Calculated properties

PET-OMAD-S (machine-learned potential) run on Ca2Rh3Zn (R-3m, No. 166), neutral zinc vacancy defect (Vac_Zn), 24-atom cell, from the pure elements finished: defect formation energy = 2.36 eV
r2SCAN+D3(BJ)-ATM+SOC run on CaAuF4 (I4/mcm, No. 140), neutral gold vacancy defect (Vac_Au), 24-atom cell, from the pure elements finished: defect formation energy = 0.14 eV
r2SCAN meta-GGA run on CrCoRh6 (P4/mmm, No. 123), neutral cobalt vacancy defect (Vac_Co), Co-rich finished: defect formation energy = 1.62 eV
r2SCAN meta-GGA run on Sr2YCu3O7 (Pmmm, No. 47), neutral oxygen vacancy defect (Vac_O), O-rich finished: defect formation energy = 1.64 eV
DFT-LDA run on NiZn2Al6 (P31m, No. 157), neutral aluminum vacancy defect (Vac_Al) (4-fold site), 27-atom cell, from the pure elements (remark: doubtful: it includes the strain energy of another functional's geometry) finished: defect formation energy = 1.33 eV
r2SCAN+D4 run on CuAsO4 (C2/c, No. 15), neutral antisite copper on the arsenic sublattice (Cu_As), 36-atom cell, from the pure elements finished: defect formation energy = 6.33 eV
r2SCAN-L run on SnZnGe2O6 (R3, No. 146), neutral fluorine interstitial defect (F_i), 40-atom cell, from the pure elements (remark: doubtful: it includes the strain energy of another functional's geometry) finished: defect formation energy = -1.73 eV
r2SCAN meta-GGA run on Ni3InN (Pm-3m, No. 221), neutral nitrogen vacancy defect (Vac_N), N-rich finished: defect formation energy = 0.54 eV
vdW-DF2 run on Zr6RuBi2 (P31m, No. 157), neutral bismuth vacancy defect (Vac_Bi), 27-atom cell, from the pure elements (remark: doubtful: it includes the strain energy of another functional's geometry) finished: defect formation energy = 1.95 eV
r2SCAN meta-GGA run on Cs2GeI4 (I4/mmm), neutral I-on-Ge antisite, 35-atom cell, from the pure elements finished: defect formation energy = 2.03 eV
SevenNet-0 (machine-learned potential) run on ScIn2Ga2N5 (R3m), neutral F interstitial, 30-atom cell, from the pure elements finished: defect formation energy = -0.87 eV
OFR2 run on MgCu2Zn10 (P-1, No. 2), neutral zinc vacancy defect (Vac_Zn) (14-fold site), 26-atom cell, from the pure elements (remark: doubtful: it includes the strain energy of another functional's geometry) finished: defect formation energy = 0.44 eV
r2SCAN+D3(BJ) run on Au3Cu13 (Amm2, No. 38), neutral gold vacancy defect (Vac_Au) (next to 1 Au and 11 Cu), 32-atom cell, Au-rich finished: defect formation energy = 1.61 eV
MACE-MPA-0 (machine-learned potential) run on Ca2MgNi2 (P4/mbm, No. 127), neutral magnesium vacancy defect (Vac_Mg), 30-atom cell, from the pure elements finished: defect formation energy = 1.08 eV
HSE06 hybrid DFT run on Mg3Y4Ru2 (P2/m), neutral Ru-on-Mg antisite (10-fold site), 36-atom cell, from the pure elements (remark: doubtful: it includes the strain energy of another functional's geometry) finished: defect formation energy = 0.16 eV
PET-MAD-S 1.6 (machine-learned potential) run on Sn3Ge9Si2 (P1), neutral Si vacancy (site 2 of 2), 28-atom cell, from the pure elements finished: defect formation energy = 1.80 eV
DFT-LDA run on LaNiBi (F-43m, No. 216), neutral antisite nickel on the bismuth sublattice (Ni_Bi), 24-atom cell, from the pure elements (remark: doubtful: it includes the strain energy of another functional's geometry) finished: defect formation energy = 3.99 eV
DFT (PBEsol) run on Ba4NiSbO8 (Cmmm, No. 65), neutral barium self-interstitial (Ba_i), 28-atom cell, from the pure elements finished: defect formation energy = 1.69 eV
PET-MAD-S 1.6 (machine-learned potential) run on CdSnSe2 (P-1, No. 2), neutral tin vacancy defect (Vac_Sn) (site 1 of 2), 24-atom cell, from the pure elements finished: defect formation energy = 0.47 eV
DFT (PBEsol) run on Mn3Ge (I4/mmm, No. 139), neutral antisite manganese on the germanium sublattice (Mn_Ge), 32-atom cell, Mn-rich finished: defect formation energy = 0.23 eV
PET-OMat-S (machine-learned potential) run on FeCo14Ge (P4/mmm, No. 123), neutral cobalt vacancy defect (Vac_Co) (site 3 of 5), 32-atom cell, from the pure elements finished: defect formation energy = 1.78 eV
HSE06 hybrid DFT run on La2CrIr3P4 (P-4m2, No. 115), neutral antisite chromium on the phosphorus sublattice (Cr_P) (site 1 of 3), 30-atom cell, from the pure elements (remark: not the ground state; doubtful: it includes the strain energy of another functional's geometry) finished: defect formation energy = 2.68 eV
r2SCAN meta-GGA run on CaSc5Pd6 (P4/mmm, No. 123), neutral palladium vacancy defect (Vac_Pd), Pd-rich finished: defect formation energy = 1.87 eV
r2SCAN+rVV10 run on MgZnSe2 (P-4m2), neutral Mg vacancy, Mg-rich finished: defect formation energy = 5.35 eV
PET-OMAD-S (machine-learned potential) run on Ti3Ta3Si4 (C2, No. 5), neutral titanium vacancy defect (Vac_Ti) (site 1 of 2), 30-atom cell, from the pure elements finished: defect formation energy = 3.66 eV
r2SCAN+rVV10 run on Ba2HfFeO6 (Fm-3m, No. 225), neutral antisite hafnium on the barium sublattice (Hf_Ba), 30-atom cell, from the pure elements (remark: doubtful: it includes the strain energy of another functional's geometry) finished: defect formation energy = -2.00 eV
DFT (PBEsol) run on LiSr2Fe2N3 (C2/c, No. 15), neutral nitrogen vacancy defect (Vac_N) (3-fold site), 32-atom cell, from the pure elements finished: defect formation energy = 2.69 eV
PET-OMat-S+D3(BJ) (machine-learned potential) run on In3Ga4AlP8 (Pm, No. 6), neutral antisite gallium on the indium sublattice (Ga_In) (site 1 of 3), 32-atom cell, from the pure elements finished: defect formation energy = -0.48 eV
r2SCAN meta-GGA run on Rh14CuAl (P4/mmm, No. 123), neutral antisite aluminum on the rhodium sublattice (Al_Rh) (site 3 of 5), 32-atom cell, from the pure elements finished: defect formation energy = -1.71 eV
SCAN+rVV10 run on Sc9ZrAl2 (P4/mmm), neutral Zr-on-Sc antisite (site 3 of 4), 24-atom cell, from the pure elements (remark: doubtful: it includes the strain energy of another functional's geometry) finished: defect formation energy = 0.04 eV
SCAN run on Pt2Al3 (P-3m1), neutral Pt-on-Al antisite (11-fold site), 45-atom cell, Pt-rich (remark: doubtful: it includes the strain energy of another functional's geometry) finished: defect formation energy = -0.20 eV
r2SCAN meta-GGA run on Cd2ZnS3 (Pmn21), neutral Zn-on-Cd antisite (site 2 of 2), 24-atom cell, from the pure elements finished: defect formation energy = -0.23 eV